Calculated properties

* Mg2PoS [I-42d]: HSE06 calculated Eg 2.4 eV